hexagonal WB<sub>2</sub>(0001) deposited on tetragonal CuAlSe<sub>2</sub>(110) by r²SCAN+rVV10 with HSE06 band edges (remark: this method failed a lab check: a barrier's change between two metals on one substrate) → electron barrier 0.499 eV, hole barrier 1.81 eV
cubic TbHg(100) deposited on cubic SrO(100) by r²SCAN+rVV10 with HSE06 band edges (remark: this method failed a lab check: a barrier's change between two metals on one substrate; 4f levels left out) → electron barrier 0.364 eV, hole barrier 4.41 eV
Ta<sub>2</sub>Si/Si(001) interface, with interfacial As by r²SCAN with HSE06 band edges (remark: this method failed its lab check) → electron barrier 0.29 eV, hole barrier 0.83 eV
Li on CdS(10-10) by r²SCAN with HSE06 band edges (remark: this method failed a lab check: a barrier's change between two contacts on one III–V crystal; this method failed a lab check: a barrier's change between two nitrides or other such compounds on Si or Ge) → electron barrier -0.38 eV, hole barrier 2.55 eV
Os(0001) on ZrSiO4(100) (zircon structure) by r²SCAN+rVV10 with HSE06 band edges → electron barrier 2.37 eV
cubic MgAg(111) deposited on monoclinic Y<sub>2</sub>SiO<sub>5</sub>(11-1), coincidence cell 2 by r²SCAN+rVV10 with HSE06 band edges (remark: this method failed a lab check: a barrier's change between two metals on one substrate) → electron barrier 1.59 eV, hole barrier 4.97 eV
Fm-3m Au(111) on R-3 CaMgC2O6(21-34) by r²SCAN+rVV10 with HSE06 band edges (remark: this method failed a lab check: a barrier's change between two metals on one substrate) → electron barrier 3.80 eV, hole barrier 3.39 eV
tetragonal NbP(103) deposited on tetragonal CuInS<sub>2</sub>(101) by r²SCAN+rVV10 with HSE06 band edges (remark: this method failed a lab check: a barrier's change between two metals on one substrate) → electron barrier 0.57 eV, hole barrier 0.62 eV
Ir<sub>2</sub>Si/Si(001) interface, with interfacial Zr by r²SCAN with HSE06 band edges (remark: this method failed its lab check) → electron barrier 0.66 eV, hole barrier 0.46 eV
La/AlAs(110) interface by r²SCAN with HSE06 band edges (remark: this method failed a lab check: a barrier's change between two contacts on one III–V crystal; this method failed a lab check: a barrier's change between two nitrides or other such compounds on Si or Ge) → electron barrier 0.62 eV, hole barrier 1.37 eV
IrGa/ZnO(000-1) interface by r²SCAN with HSE06 band edges (remark: this method failed its lab check) → electron barrier 0.02 eV, hole barrier 2.48 eV